At the HSE06 level, the Vac_Zr defect in strontium zirconium oxide Sr₂Zr₇O₁₆ (R3̄) (site 18f at 0.0 0.37 0.89) shows a (+/−) thermodynamic transition level above the valence band edge of 1.65 eV and a (+/−) thermodynamic transition level below the conduction band edge of 4.02 eV. At the r2SCAN+rVV10 with HSE06 band edges level, the Asᵢ defect in calcium magnesium arsenide Ca₂MgAs₂ (Cmc2₁) (remark: further charges may be stable) shows a (2+/+) thermodynamic transition level above the valence band edge of 0.01 eV, a (2+/+) thermodynamic transition level below the conduction band edge of 1.88 eV, a (+/−) thermodynamic transition level above the valence band edge of 0.75 eV and a (+/−) thermodynamic transition level below the conduction band edge of 1.15 eV. At the HSE06 level, Vac_C-Al_C in cubic diamond (carbon) shows a (+/0) thermodynamic transition level above the valence band edge of 0.50 eV, a (+/0) thermodynamic transition level below the conduction band edge of 4.80 eV, a (0/−) thermodynamic transition level above the valence band edge of 1.31 eV, a (0/−) thermodynamic transition level below the conduction band edge of 4.00 eV, a (−/2−) thermodynamic transition level above the valence band edge of 2.84 eV and a (−/2−) thermodynamic transition level below the conduction band edge of 2.47 eV. According to DD-RSH-CAM, the Zn_Mg defect in magnesium cyanamide (P6₃/mmc) has a (0/2−) thermodynamic transition level above the valence band edge of 6.00 eV and a (0/2−) thermodynamic transition level below the conduction band edge of 0.61 eV. According to r2SCAN+rVV10 with HSE06 band edges, the Br_S defect in Nb₂PS₁₀ (P2₁2₁2) (site 4c at 0.19 0.72 0.07) has a (+/0) thermodynamic transition level above the valence band edge of 0.64 eV, a (+/0) thermodynamic transition level below the conduction band edge of 1.72 eV, a (0/−) thermodynamic transition level above the valence band edge of 0.74 eV and a (0/−) thermodynamic transition level below the conduction band edge of 1.62 eV. At the r2SCAN with HSE06 band edges level, a vanadium-for-tungsten substitution in tristrontium tungstate (R3̄) (site 3a at 0 0 0) (remark: further charges may be stable) shows a (+/−) thermodynamic transition level above the valence band edge of 1.40 eV, a (+/−) thermodynamic transition level below the conduction band edge of 3.33 eV, a (−/2−) thermodynamic transition level above the valence band edge of 4.04 eV and a (−/2−) thermodynamic transition level below the conduction band edge of 0.70 eV. According to HSE06, the Vac_Zr defect in barium zirconium borate (R3̄) has a (0/2−) thermodynamic transition level above the valence band edge of 2.05 eV, a (0/2−) thermodynamic transition level below the conduction band edge of 4.01 eV, a (2−/4−) thermodynamic transition level above the valence band edge of 2.42 eV and a (2−/4−) thermodynamic transition level below the conduction band edge of 3.64 eV. At the r2SCAN with HSE06 band edges level, the Mo_Nb defect in barium niobium oxide Ba₄Nb₂O₉ (P6₃/m) (remark: further charges may be stable) shows a (+/0) thermodynamic transition level above the valence band edge of 3.47 eV, a (+/0) thermodynamic transition level below the conduction band edge of 1.68 eV, a (0/−) thermodynamic transition level above the valence band edge of 4.08 eV and a (0/−) thermodynamic transition level below the conduction band edge of 1.08 eV. According to r2SCAN with HSE06 band edges, the P_S defect in epsilon-indium sulphide (remark: further charges may be stable) has a (3+/+) thermodynamic transition level above the valence band edge of 0.98 eV, a (3+/+) thermodynamic transition level below the conduction band edge of 0.41 eV, a (+/−) thermodynamic transition level above the valence band edge of 1.27 eV and a (+/−) thermodynamic transition level below the conduction band edge of 0.12 eV. At the r2SCAN with HSE06 band edges level, the F_O defect in ordered Mg₀.₁₂₅Cd₀.₈₇₅O (P3m1) (site 1b at 1/3 2/3 0.89) (remark: further charges may be stable; Its formation energy is below zero at every Fermi level, so either the crystal takes up this defect in bulk, or a competing phase that would limit it isn't listed) shows a (+/0) thermodynamic transition level above the valence band edge of 1.44 eV and a (+/0) thermodynamic transition level below the conduction band edge of 0.02 eV. According to HSE06, O_N-Hf_Al in wurtzite aluminum nitride has a (2+/+) thermodynamic transition level above the valence band edge of 4.00 eV, a (2+/+) thermodynamic transition level below the conduction band edge of 1.60 eV, a (+/0) thermodynamic transition level above the valence band edge of 4.20 eV, a (+/0) thermodynamic transition level below the conduction band edge of 1.40 eV, a (0/−) thermodynamic transition level above the valence band edge of 4.87 eV and a (0/−) thermodynamic transition level below the conduction band edge of 0.73 eV. At the HSE06 level, Cu vacancy in Cu3AsS4 (I-42m) (site 2a at 0 0 0) shows a (0/−) thermodynamic transition level above the valence band edge of 0.03 eV and a (0/−) thermodynamic transition level below the conduction band edge of 0.70 eV.